{"formula": "cubic silver indium sulfide AgIn5S8", "sg": "F-43m", "case": "valence-band holes", "xc": "r2SCAN + spin-orbit coupling", "remark": "The undoped crystal's own electrons and holes change the coefficient by 10 μV/K or more up to 10¹⁹ per cm³ at 600 K and up to 10²⁰ at 900 K, and the second set's often at heavier doping and lower temperature too. Those values, of which some even have their sign reversed, hang on the gap, and on giving electrons and holes the same relaxation time. r2SCAN usually makes a gap too narrow. HSE06 gives these bands a gap of 0.95 eV", "absolute Seebeck coefficient S(T = 300 K) at doping level N = 1e+18 cm⁻³ [μV K⁻¹]": 749, "absolute Seebeck coefficient S(T = 300 K) at doping level N = 1e+19 cm⁻³ [μV K⁻¹]": 552, "absolute Seebeck coefficient S(T = 300 K) at doping level N = 1e+20 cm⁻³ [μV K⁻¹]": 353, "absolute Seebeck coefficient S(T = 300 K) at doping level N = 1e+21 cm⁻³ [μV K⁻¹]": 158}
{"formula": "orthorhombic barium lanthanum indium oxide Ba2LaInO5", "sg": "Cmc21", "case": "valence-band holes", "xc": "r2SCAN + spin-orbit coupling", "absolute Seebeck coefficient S(T = 300 K) at doping level N = 1e+18 cm⁻³ [μV K⁻¹]": 688, "absolute Seebeck coefficient S(T = 300 K) at doping level N = 1e+19 cm⁻³ [μV K⁻¹]": 489, "absolute Seebeck coefficient S(T = 300 K) at doping level N = 1e+20 cm⁻³ [μV K⁻¹]": 292, "absolute Seebeck coefficient S(T = 300 K) at doping level N = 1e+21 cm⁻³ [μV K⁻¹]": 105}
{"formula": "In2Ge2O7", "sg": "Fd-3m", "case": "electrons", "xc": "HSE06 + spin-orbit coupling", "absolute Seebeck coefficient S(T = 300 K) at doping level N = 1e+18 cm⁻³ [μV K⁻¹]": -311, "absolute Seebeck coefficient S(T = 300 K) at doping level N = 1e+19 cm⁻³ [μV K⁻¹]": -133, "absolute Seebeck coefficient S(T = 300 K) at doping level N = 1e+20 cm⁻³ [μV K⁻¹]": -35}
{"formula": "Na2SeO4", "sg": "Fddd", "case": "holes", "xc": "r2SCAN + spin-orbit coupling", "remark": "The holes are so heavy that they may hop rather than move in bands, which the calculation assumes", "absolute Seebeck coefficient S(T = 300 K) at doping level N = 1e+18 cm⁻³ [μV K⁻¹]": 779, "absolute Seebeck coefficient S(T = 300 K) at doping level N = 1e+19 cm⁻³ [μV K⁻¹]": 581, "absolute Seebeck coefficient S(T = 300 K) at doping level N = 1e+20 cm⁻³ [μV K⁻¹]": 383, "absolute Seebeck coefficient S(T = 300 K) at doping level N = 1e+21 cm⁻³ [μV K⁻¹]": 185}
{"formula": "PdSb2", "sg": "Pa-3", "case": "holes", "xc": "r2SCAN + spin-orbit coupling", "remark": "The undoped crystal's own electrons and holes change the coefficient by 10 μV/K or more up to 10²¹ per cm³ at 300 K, up to 10²¹ at 600 K and up to 10²¹ at 900 K, and the second set's often at heavier doping and lower temperature too. Those values hang on the overlap, and on giving electrons and holes the same relaxation time. HSE06 gives these bands no gap", "absolute Seebeck coefficient S(T = 300 K) at doping level N = 1e+18 cm⁻³ [μV K⁻¹]": 21, "absolute Seebeck coefficient S(T = 300 K) at doping level N = 1e+19 cm⁻³ [μV K⁻¹]": 21, "absolute Seebeck coefficient S(T = 300 K) at doping level N = 1e+20 cm⁻³ [μV K⁻¹]": 21, "absolute Seebeck coefficient S(T = 300 K) at doping level N = 1e+21 cm⁻³ [μV K⁻¹]": 18}
{"formula": "NdOCl", "sg": "P4/nmm", "case": "electrons", "xc": "HSE06", "absolute Seebeck coefficient S(T = 300 K) at doping level N = 1e+18 cm⁻³ [μV K⁻¹]": -406, "absolute Seebeck coefficient S(T = 300 K) at doping level N = 1e+19 cm⁻³ [μV K⁻¹]": -215, "absolute Seebeck coefficient S(T = 300 K) at doping level N = 1e+20 cm⁻³ [μV K⁻¹]": -69}
{"formula": "NbSeCl3", "sg": "P2/c", "case": "electrons", "xc": "HSE06 + spin-orbit coupling", "absolute Seebeck coefficient S(T = 300 K) at doping level N = 1e+18 cm⁻³ [μV K⁻¹]": -585, "absolute Seebeck coefficient S(T = 300 K) at doping level N = 1e+19 cm⁻³ [μV K⁻¹]": -388, "absolute Seebeck coefficient S(T = 300 K) at doping level N = 1e+20 cm⁻³ [μV K⁻¹]": -204, "absolute Seebeck coefficient S(T = 300 K) at doping level N = 1e+21 cm⁻³ [μV K⁻¹]": -62}
{"formula": "orthorhombic TlAlSiO4", "sg": "Pnma", "case": "n-type carriers", "xc": "r2SCAN + spin-orbit coupling", "absolute Seebeck coefficient S(T = 300 K) at doping level N = 1e+18 cm⁻³ [μV K⁻¹]": -420, "absolute Seebeck coefficient S(T = 300 K) at doping level N = 1e+19 cm⁻³ [μV K⁻¹]": -228, "absolute Seebeck coefficient S(T = 300 K) at doping level N = 1e+20 cm⁻³ [μV K⁻¹]": -77}
{"formula": "CoTaTe2", "sg": "P3m1", "case": "holes", "xc": "HSE06 + spin-orbit coupling", "absolute Seebeck coefficient S(T = 300 K) at doping level N = 1e+18 cm⁻³ [μV K⁻¹]": 514, "absolute Seebeck coefficient S(T = 300 K) at doping level N = 1e+19 cm⁻³ [μV K⁻¹]": 319, "absolute Seebeck coefficient S(T = 300 K) at doping level N = 1e+20 cm⁻³ [μV K⁻¹]": 150, "absolute Seebeck coefficient S(T = 300 K) at doping level N = 1e+21 cm⁻³ [μV K⁻¹]": 30}
{"formula": "tetragonal sodium copper selenide NaCuSe", "sg": "P4/nmm", "case": "n-type carriers", "xc": "HSE06 + spin-orbit coupling", "absolute Seebeck coefficient S(T = 300 K) at doping level N = 1e+18 cm⁻³ [μV K⁻¹]": -251, "absolute Seebeck coefficient S(T = 300 K) at doping level N = 1e+19 cm⁻³ [μV K⁻¹]": -93, "absolute Seebeck coefficient S(T = 300 K) at doping level N = 1e+20 cm⁻³ [μV K⁻¹]": -25}
{"formula": "monoclinic calcium lanthanum aluminum oxide CaLaAl3O7", "sg": "P21", "case": "valence-band holes", "xc": "r2SCAN + spin-orbit coupling", "remark": "The holes are so heavy that they may hop rather than move in bands, which the calculation assumes", "absolute Seebeck coefficient S(T = 300 K) at doping level N = 1e+18 cm⁻³ [μV K⁻¹]": 716, "absolute Seebeck coefficient S(T = 300 K) at doping level N = 1e+19 cm⁻³ [μV K⁻¹]": 518, "absolute Seebeck coefficient S(T = 300 K) at doping level N = 1e+20 cm⁻³ [μV K⁻¹]": 321, "absolute Seebeck coefficient S(T = 300 K) at doping level N = 1e+21 cm⁻³ [μV K⁻¹]": 138}
{"formula": "InGaN2", "sg": "Pmc21", "case": "holes", "xc": "r2SCAN + spin-orbit coupling", "remark": "The undoped crystal's own electrons and holes change the coefficient by 10 μV/K or more up to 10¹⁸ per cm³ at 900 K, and the second set's often at heavier doping and lower temperature too. Those values hang on the gap, and on giving electrons and holes the same relaxation time. r2SCAN usually makes a gap too narrow. HSE06 gives these bands a gap of 1.60 eV", "absolute Seebeck coefficient S(T = 300 K) at doping level N = 1e+18 cm⁻³ [μV K⁻¹]": 502, "absolute Seebeck coefficient S(T = 300 K) at doping level N = 1e+19 cm⁻³ [μV K⁻¹]": 308, "absolute Seebeck coefficient S(T = 300 K) at doping level N = 1e+20 cm⁻³ [μV K⁻¹]": 142, "absolute Seebeck coefficient S(T = 300 K) at doping level N = 1e+21 cm⁻³ [μV K⁻¹]": 75}